Computed values

monoclinic Ga2O3, N_O defect by hybrid DFT (HSE06) -> metastable transition level above valence band (+4/+3) 1.07 eV, metastable transition level below conduction band (+4/+3) 3.11 eV, metastable transition level above valence band (+3/+2) 0.87 eV, metastable transition level below conduction band (+3/+2) 3.31 eV
A-La2O3, N_O–V_La pair by hybrid DFT (HSE06) (remark: the host may rearrange around N_O–v_La(0)) -> metastable transition level above valence band (0/-1) 2.73 eV, metastable transition level below conduction band (0/-1) 2.57 eV